First-principles data

When Rb2NaPBr6 in Fm-3m, no. 225 is calculated with r2SCAN+rVV10, the conduction-band effective mass is 0.42 m_0.
When NaYTe4O10 in P4_2/nbc, no. 133 is calculated with r²SCAN, the conduction-band effective mass is 0.58 m_0.
When Rb4AgAuAs2 in C2/m, no. 12 is calculated with r2SCAN+rVV10, the conduction-band effective mass is 0.40 m_0.
We ran GGA-PBEsol on Ba3PCl3 in Pm-3m, no. 221 and found that its conduction-band effective mass is 0.39 m_0.
When YCrW2O8 in P2/c, no. 13 is calculated with r2SCAN+U, the conduction-band effective mass is 1.50 m_0.
We ran GGA-PBEsol on post-aragonite CaCO3 in Pmmn (at 6 GPa) (remark: doubtful) and found that its conduction-band effective mass is 1.72 m_0.
When Zn3STe2 in Cmc21 is calculated with GGA-PBEsol, the conduction-band effective mass is 0.11 m_0.
When TlBa2FeO5 in Cmc2_1, no. 36 is calculated with r2SCAN+U, the conduction-band effective mass is 0.49 m_0.
We ran r2SCAN+rVV10 on carbon dioxide in P4_2/mnm, no. 136 and found that its conduction-band effective mass is 0.70 m_0.
When CuPO3 in P4_2/mnm, no. 136 is calculated with GGA-PBEsol, the conduction-band effective mass is 0.51 m_0.
When Ba2TeSe2 in I4/mmm, no. 139 is calculated with SG4, the conduction-band effective mass is 0.40 m_0.
When BaCaZnF6 in Imma is calculated with r²SCAN, the conduction-band effective mass is 0.55 m_0.
When KHgBe2F8 in C2/m, no. 12 is calculated with r²SCAN, the conduction-band effective mass is 17.00 m_0.
We ran HSE on KGdPo2 in P6_3/mmc, no. 194 and found that its conduction-band effective mass is 0.45 m_0.
We ran r2SCAN+rVV10 on RbSrDyCl6 in P-31c and found that its conduction-band effective mass is 4.70 m_0.
When Cs2MnP2O7 in Pnma, no. 62 is calculated with r2SCAN+U, the conduction-band effective mass is 0.50 m_0.
When Tl2MnF5·H2O in Cmcm, no. 63 is calculated with r2SCAN+U+rVV10, the conduction-band effective mass is 3.90 m_0.
When Rb4BiAsSb4 in Fmm2, no. 42 is calculated with r²SCAN, the conduction-band effective mass is 0.59 m_0.
When Na2SrBe2F8 in R-3m, no. 166 is calculated with r²SCAN, the conduction-band effective mass is 0.57 m_0.
When Ca2CrVO7 in Cm is calculated with r2SCAN+U, the conduction-band effective mass is 3.90 m_0.
We ran WC on AgZnPS4 in I-4, no. 82 (remark: doubtful) and found that its conduction-band effective mass is 2.17 m_0.
When C18H12N4 in P-1, no. 2 is calculated with rVV10 (remark: doubtful), the conduction-band effective mass is 1.36 m_0.
When K2Mg3Br8 in C2/m, no. 12 is calculated with r2SCAN+rVV10, the conduction-band effective mass is 0.36 m_0.
We ran r2SCAN+rVV10 on Ag2HgGeSe2S2 in Fmm2, no. 42 and found that its conduction-band effective mass is 0.07 m_0.